{"formula": "Cu9AuSn2", "sg": "P4/mmm, tetragonal", "xc": "GGA-PBEsol", "conventional cell volume (12 atoms) [Å³]": 161.8, "volume per atom [Å³]": 13.48}
{"formula": "Zn3Fe2In4Te12", "sg": "I-42m, tetragonal", "xc": "r²SCAN+rVV10", "conventional cell volume (Z = 2) [Å³]": 1341, "volume per atom [Å³]": 31.94}
{"formula": "NbCr7", "sg": "I4/mmm, tetragonal", "xc": "r²SCAN", "conventional cell volume (16 atoms) [Å³]": 194.8}
{"formula": "Mn3Sn", "sg": "P63/mmc", "xc": "BEEF-vdW", "conventional cell volume [Å³]": 122.5, "number of atoms in the cell": 8, "volume per atom [Å³]": 15.31}
{"formula": "Sn2HfTiO6", "sg": "Amm2", "xc": "LDA+U", "conventional cell volume [Å³]": 259.3, "number of atoms in the cell": 20, "volume per atom [Å³]": 12.97}
{"formula": "BrF3", "sg": "Cmc21, orthorhombic", "xc": "r²SCAN+rVV10", "conventional cell volume (16 atoms) [Å³]": 238.6}
{"formula": "Ge2SbGaS5", "sg": "P3m1, trigonal", "xc": "LDA", "conventional cell volume (Z = 1) [Å³]": 174.6}
{"formula": "Pb2Hf2ZrO8", "sg": "C2/m, monoclinic", "xc": "r²SCAN", "conventional cell volume [Å³]": 411.5, "number of atoms in the cell": 26}
{"formula": "LaZrZn2Sb2", "sg": "P-3m1, trigonal", "xc": "r²SCAN", "conventional cell volume (Z = 1) [Å³]": 140.9, "volume per atom [Å³]": 23.49}
{"formula": "Sr2Te7O16", "sg": "P1, triclinic", "xc": "r²SCAN", "conventional cell volume (Z = 1) [Å³]": 430.5}
{"formula": "Be2PoTe", "sg": "P3m1", "xc": "r²SCAN+rVV10", "conventional cell volume [Å³]": 94.60, "number of formula units Z": 1}
{"formula": "Cd4Hg2SeS5", "sg": "P3m1, trigonal", "xc": "GGA-PBE", "conventional cell volume (12 atoms) [Å³]": 326.2}
{"formula": "Ca3SnSe4", "sg": "P4/mmm", "xc": "WC", "conventional cell volume [Å³]": 205.9, "number of atoms in the cell": 8}
{"formula": "grossite CaAl4O7", "xc": "r²SCAN+D4", "conventional cell volume [Å³]": 591.4, "number of atoms in the cell": 48, "volume per atom [Å³]": 12.32}
{"formula": "HgI", "sg": "I4/mmm, tetragonal", "xc": "r²SCAN+D3(BJ)", "conventional cell volume (8 atoms) [Å³]": 287.1, "volume per atom [Å³]": 35.89}
{"formula": "UGa3", "sg": "P4/mmm, tetragonal", "xc": "r²SCAN", "remark": "not the ground state", "conventional cell volume [Å³]": 78.00, "number of atoms in the cell": 4}
{"formula": "Mg2GeSiN4", "sg": "I-4, tetragonal", "xc": "optPBE-vdW", "conventional cell volume [Å³]": 182.9, "number of formula units Z": 2}
{"formula": "Sn2ZnO2Cl2", "sg": "C2/m, monoclinic", "xc": "rev-vdW-DF2", "conventional cell volume (14 atoms) [Å³]": 272.9}
{"formula": "Lu2CuSi3", "sg": "Imm2", "xc": "r²SCAN", "conventional cell volume (Z = 2) [Å³]": 210.8}
{"formula": "HfSiO4", "sg": "P2, monoclinic", "xc": "MACE-MPA-0+D3(BJ) (machine-learned potential)", "conventional cell volume (Z = 3) [Å³]": 274.4}
{"formula": "Ba2CaTe3", "sg": "P-3m1, trigonal", "xc": "LDA", "conventional cell volume [Å³]": 221.4, "number of atoms in the cell": 6}
{"formula": "RuAsSb", "sg": "Pmn21", "xc": "r²SCAN", "conventional cell volume [Å³]": 114.8, "number of formula units Z": 2}
{"formula": "SrCuO2", "sg": "Cmcm, orthorhombic", "xc": "GGA-PBE", "conventional cell volume (16 atoms) [Å³]": 235.8, "volume per atom [Å³]": 14.74}
{"formula": "V3RuOs2Be2", "sg": "C2", "xc": "GGA-PBE", "conventional cell volume (16 atoms) [Å³]": 198.6, "volume per atom [Å³]": 12.41}
{"formula": "InGa3N4", "sg": "Pmc21, orthorhombic", "xc": "r²SCANh", "conventional cell volume [Å³]": 390.7, "number of formula units Z": 4}
{"formula": "TaAgAu", "sg": "P4/nmm", "xc": "r²SCAN", "conventional cell volume (6 atoms) [Å³]": 104.6, "volume per atom [Å³]": 17.44}
{"formula": "cubic SrF2", "sg": "Fm-3m", "xc": "GGA-PBE", "conventional cell volume (Z = 4) [Å³]": 201.5}
{"formula": "LiBaPuTe3", "sg": "Cmcm, orthorhombic", "xc": "r²SCAN+rVV10", "conventional cell volume [Å³]": 793.4, "number of atoms in the cell": 24}
{"formula": "RbKZn2P2", "sg": "P-3m1, trigonal", "xc": "HSE", "conventional cell volume [Å³]": 153.8, "number of formula units Z": 1}
{"formula": "TlNpCl5", "sg": "C2/c, monoclinic", "xc": "r²SCAN+U", "conventional cell volume [Å³]": 964.9, "number of formula units Z": 4}
{"formula": "Y4Al2O", "sg": "I4/mmm, tetragonal", "xc": "r²SCAN", "conventional cell volume [Å³]": 337.5, "number of atoms in the cell": 14}
{"formula": "TaNbMoMn", "sg": "P4mm", "xc": "GGA-PBEsol", "conventional cell volume [Å³]": 60.65, "number of formula units Z": 1}